compound & symmetry & functional & unit cell volume [Å³] & number of atoms in the cell & volume per atom [Å³] \\
\hline
cinnabar-type cadmium telluride & P3$_{1}$21 & LDA & 175.4 & 6 & 29.24 \\